DFT results

| Crystal | Symmetry | Method | Result |
|---|---|---|---|
| CuAg7 | R-3m | DFT (r2SCAN) | nearest-neighbour Cu–Ag distance 2.67 angstrom; first-neighbor distance r(Ag–Ag) 2.88 angstrom |
| Rb$_2$In$_3$Br$_8$ | C2/m, #12 | r2SCAN+rVV10 | nearest-neighbour In–Br distance 2.64 angstrom; nearest-neighbour Rb–Br distance 3.30 angstrom |
| Li2Mn3I8 | R-3m | r2SCAN+U+rVV10 | nearest-neighbour Li–I distance 2.90 angstrom; nearest-neighbour Mn–I distance 2.91 angstrom |
| AuGaS2 | R-3m | DFT (r2SCAN) | nearest-neighbour Au–S distance 2.29 angstrom; nearest-neighbour Ga–S distance 2.45 angstrom |
| Ti4MnFe | P4/mmm | DFT (r2SCAN) | nearest-neighbour Ti–Mn distance 2.56 angstrom; nearest-neighbour Ti–Fe distance 2.58 angstrom |
| Re3Pd | P63/mmc | DFT (r2SCAN) | first-neighbor distance r(Re–Re) 2.65 angstrom; nearest-neighbour Re–Pd distance 2.76 angstrom |
| C10H10F3NO7 | P-1 | r2SCAN+rVV10 | nearest-neighbour H–O distance 1.00 angstrom; nearest-neighbour H–N distance 1.02 angstrom; nearest-neighbour C–H distance 1.08 angstrom; nearest-neighbour C–O distance 1.21 angstrom; nearest-neighbour C–F distance 1.33 angstrom |
| AuGaAl | F-43m, #216 | DFT (r2SCAN) | nearest-neighbour Au–Al distance 2.61 angstrom; nearest-neighbour Au–Ga distance 2.61 angstrom |
| Cs$_2$CeBr$_4$Cl$_2$ | C2/m, #12 | r2SCAN+rVV10 | nearest-neighbour Ce–Cl distance 2.61 angstrom; nearest-neighbour Ce–Br distance 2.78 angstrom; nearest-neighbour Cs–Cl distance 3.70 angstrom |
| NaCe$_2$(PO$_4$)$_3$ | Cc, #9 | DFT (r2SCAN) | nearest-neighbour P–O distance 1.52 angstrom; nearest-neighbour Ce–O distance 2.27 angstrom; nearest-neighbour Na–O distance 2.37 angstrom |
| orthorhombic RbAsBr4 | #63 | r2SCAN+rVV10 | nearest-neighbour As–Br distance 2.43 angstrom; nearest-neighbour Rb–Br distance 3.66 angstrom |
| LaTiS$_3$ | Pnma, #62 | DFT (r2SCAN) | nearest-neighbour Ti–S distance 2.39 angstrom; nearest-neighbour La–S distance 2.97 angstrom |
| Bi$_3$Zn$_2$Ta$_3$O$_{14}$ | R-3m, #166 | DFT (r2SCAN) | nearest-neighbour Zn–O distance 1.86 angstrom; nearest-neighbour Ta–O distance 1.97 angstrom; nearest-neighbour Bi–O distance 2.40 angstrom |
| La$_2$Rh$_2$Ga | C2/c, #15 | DFT (r2SCAN) | nearest-neighbour Rh–Ga distance 2.59 angstrom; nearest-neighbour La–Rh distance 2.92 angstrom |
| Ti5Ru3 | P4/mmm | DFT (r2SCAN) | nearest-neighbour Ti–Ru distance 2.64 angstrom |
| weberite-type Gd$_3$NbO$_7$ | Cmcm, #63 | DFT (r2SCAN) | nearest-neighbour Nb–O distance 1.98 angstrom; nearest-neighbour Gd–O distance 2.23 angstrom |
| RbGd(SeO$_4$)$_2$ | C2/m, #12 | DFT (r2SCAN) | nearest-neighbour Se–O distance 1.61 angstrom; nearest-neighbour Gd–O distance 2.26 angstrom; nearest-neighbour Rb–O distance 3.02 angstrom |
| HfCo$_2$Ga$_3$ | P6/mmm, #191 | DFT (r2SCAN) | nearest-neighbour Co–Ga distance 2.43 angstrom; nearest-neighbour Hf–Co distance 2.88 angstrom |
| AgPdF$_4$ | I4/mcm, #140 | DFT (r2SCAN) | nearest-neighbour Pd–F distance 1.95 angstrom; nearest-neighbour Ag–F distance 2.44 angstrom |
| C$_{11}$H$_{12}$Cl$_3$N$_2$O$_2$PS | P-1, #2 | r2SCAN+rVV10 | nearest-neighbour C–S distance 1.73 angstrom; nearest-neighbour C–Cl distance 1.77 angstrom |
| TmOs2Si2 | I4/mmm | DFT (r2SCAN) | nearest-neighbour Os–Si distance 2.38 angstrom; nearest-neighbour Tm–Os distance 3.15 angstrom |
| ScFeGa$_3$ | Pm-3m, #221 | DFT (r2SCAN) | nearest-neighbour Fe–Ga distance 2.57 angstrom; first-neighbor distance r(Ga–Ga) 2.65 angstrom; nearest-neighbour Sc–Ga distance 2.81 angstrom |
| C32H30Si2 | P-1 | r2SCAN+rVV10 | nearest-neighbour C–H distance 1.08 angstrom; first-neighbor distance r(C–C) 1.22 angstrom; nearest-neighbour Si–C distance 1.83 angstrom |
| Ag$_3$GeF$_9$ | C2/c, #15 | DFT (r2SCAN) | nearest-neighbour Ge–F distance 1.78 angstrom; nearest-neighbour Ag–F distance 2.03 angstrom |